DFT results

1. hexagonal Ni3Sn, under biaxial strain of +1.6% in the (0001) plane, other dimensions fixed: PET-OMAD-S (machine-learned potential) ΔE vs. the undeformed cell 7.460 meV per atom, mean in-plane stress σ∥ (positive = tensile) 5.919 GPa
2. BaMgOPo in P63mc, under biaxial strain of +3% in the (0001) plane, other dimensions fixed: PET-MAD-S 1.6 (machine-learned potential) ΔE vs. the undeformed cell 16.03 meV per atom, mean in-plane stress σ∥ (positive = tensile) 2.841 GPa
3. In2GaAlSb3As in P1, (001) biaxial strain, ε = -2%: DFT-PBEsol ΔE vs. the undeformed cell 5.766 meV per atom, mean in-plane stress σ∥ (positive = tensile) -1.585 GPa
4. Ga8Te3Se5 in P3m1, +4.5% biaxial strain in the (0001) plane: PET-MAD-S 1.6+D3(BJ) (machine-learned potential) ΔE vs. the undeformed cell 31.69 meV per atom, mean in-plane stress σ∥ (positive = tensile) 3.961 GPa
5. Ba3SrNi4O8 in Imm2, +1% uniaxial strain along [001], other dimensions held: DFT-PBEsol ΔE vs. the undeformed cell 0.579 meV per atom, uniaxial tensile stress (negative in compression) 1.682 GPa
6. Nb2MoIr3Co6 in Pmmm, (001) biaxial strain, ε = -2.4%: PET-OMat-S (machine-learned potential) ΔE vs. the undeformed cell 19.37 meV per atom, mean in-plane stress σ∥ (positive = tensile) -10.55 GPa
7. SrAgO2 in C2/m, uniaxial [001] strain of +2.4%, laterally clamped: DFT (LDA) ΔE vs. the undeformed cell 3.118 meV per atom, uniaxial tensile stress (negative in compression) 3.066 GPa
8. SnSiGe2 in Pmm2, [100] axis strained uniaxially by -1.6%: GFN1-xTB (tight binding) ΔE vs. the undeformed cell 1.562 meV per atom, uniaxial tensile stress (negative in compression) -1.188 GPa
9. HfS2Br2 in C2/m, (001) biaxial strain, ε = +4.5%: rev-vdW-DF2 (remark: doubtful: two programs disagree under rev-vdW-DF2) ΔE vs. the undeformed cell 26.61 meV per atom
10. In5GaSb5As in P3m1, under biaxial strain of +1.5% in the (0001) plane, other dimensions fixed: DFT-r2SCAN ΔE vs. the undeformed cell 4.968 meV per atom, mean in-plane stress σ∥ (positive = tensile) 1.573 GPa
11. ZrTe5 in Cmcm, applied [001]–[010] shear of +2.25%: MACE-MPA-0+D3(BJ) (machine-learned potential) ΔE vs. the undeformed cell 0.121 meV per atom, shear stress component 0.062 GPa
12. Zn3S2Te in I-4m2, under biaxial strain of +3.6% in the (001) plane, other dimensions fixed: PET-OMat-S (machine-learned potential) ΔE vs. the undeformed cell 22.14 meV per atom, mean in-plane stress σ∥ (positive = tensile) 3.958 GPa
13. LaYbH2O4 in Pm, (100) biaxial strain, ε = -0.8%: r²SCAN+rVV10 (remark: 4f levels left out) ΔE vs. the undeformed cell 0.973 meV per atom, mean in-plane stress σ∥ (positive = tensile) -1.506 GPa
14. LaYTl2S4 in P2/m, (001) biaxial strain, ε = +0.8%: MS1 ΔE vs. the undeformed cell 0.837 meV per atom, mean in-plane stress σ∥ (positive = tensile) 0.689 GPa
15. Bi3AsSe6 in R3m, +2% biaxial strain in the (0001) plane: rVV10 ΔE vs. the undeformed cell 5.548 meV per atom, mean in-plane stress σ∥ (positive = tensile) 1.535 GPa
16. half-Heusler YPdSb, (001) biaxial strain, ε = -1.2%: SevenNet-l3i5 (machine-learned potential) ΔE vs. the undeformed cell 2.744 meV per atom, mean in-plane stress σ∥ (positive = tensile) -1.531 GPa
17. Sr3RuO6 in C2/m, [100] axis strained uniaxially by -0.5%: PET-OMat-S (machine-learned potential) ΔE vs. the undeformed cell 0.156 meV per atom, uniaxial tensile stress (negative in compression) -0.666 GPa
18. GeSi2 in P-3m1, under biaxial strain of +3% in the (0001) plane, other dimensions fixed: DFT-r2SCAN ΔE vs. the undeformed cell 24.87 meV per atom, mean in-plane stress σ∥ (positive = tensile) 6.029 GPa
19. Ba6SiGeO2 in I-42m, [110] axis strained uniaxially by -1.5%: PET-OMat-S (machine-learned potential) ΔE vs. the undeformed cell 1.048 meV per atom, uniaxial tensile stress (negative in compression) -0.747 GPa
20. TiPd2 in I4/mmm, +3% uniaxial strain along [100]: MACE-MPA-0 (machine-learned potential) ΔE vs. the undeformed cell -0.330 meV per atom, uniaxial tensile stress (negative in compression) -0.185 GPa
21. CdSn5Te6 in C2/m, (001) biaxial strain, ε = +3%: MACE-MPA-0 (machine-learned potential) ΔE vs. the undeformed cell 9.253 meV per atom, mean in-plane stress σ∥ (positive = tensile) 1.523 GPa
22. Mo2SSe2Te in R3m, (0001) biaxial strain, ε = +2.4%: r²SCAN+D3(BJ) ΔE vs. the undeformed cell 15.60 meV per atom, mean in-plane stress σ∥ (positive = tensile) 4.836 GPa
23. Ti6O in P-31m, -3.6% biaxial strain in the (11-20) plane: PET-MAD-S 1.6 (machine-learned potential) ΔE vs. the undeformed cell 27.18 meV per atom, mean in-plane stress σ∥ (positive = tensile) -8.026 GPa
24. ZrPt6Ag in P4/mmm, (001) biaxial strain, ε = -2.4%: EAM (force field) ΔE vs. the undeformed cell 6.946 meV per atom, mean in-plane stress σ∥ (positive = tensile) -3.094 GPa
25. GeSi4C2 in R3m, +1% biaxial strain in the (0001) plane: PET-OMAD-S (machine-learned potential) ΔE vs. the undeformed cell 1.961 meV per atom, mean in-plane stress σ∥ (positive = tensile) 2.101 GPa
26. AlSb in F-43m, under biaxial strain of +1.5% in the (110) plane, other dimensions fixed: PET-OMAD-S (machine-learned potential) ΔE vs. the undeformed cell 4.925 meV per atom, mean in-plane stress σ∥ (positive = tensile) 1.808 GPa
27. w-BN, applied [1-100]–[11-20] shear of +3.38%: DFT (LDA) ΔE vs. the undeformed cell 8.631 meV per atom, shear stress component 14.16 GPa
28. wurtzite-kesterite Ag2ZnSiS4, (010) biaxial strain, ε = +3%: r²SCAN+D3(BJ)-ATM ΔE vs. the undeformed cell 10.88 meV per atom, mean in-plane stress σ∥ (positive = tensile) 2.823 GPa
29. chalcopyrite ZnSnAs2 in I-42d, -0.5% biaxial strain in the (001) plane: optPBE-vdW ΔE vs. the undeformed cell 0.343 meV per atom, mean in-plane stress σ∥ (positive = tensile) -0.385 GPa
30. CsLiCu2Br4 in I222, -0.5% uniaxial strain along [100]: DFT-PBEsol ΔE vs. the undeformed cell 0.033 meV per atom, uniaxial tensile stress (negative in compression) -0.068 GPa
31. ZnCdTe2 in P-4m2, [110] axis strained uniaxially by -1.5%: bond-order (force field) ΔE vs. the undeformed cell 0.974 meV per atom, uniaxial tensile stress (negative in compression) -0.650 GPa
32. PbGe8Si3 in P3m1, applied [1-100]–[11-20] shear of +2.25%: vdW-DF ΔE vs. the undeformed cell 1.297 meV per atom, shear stress component 0.718 GPa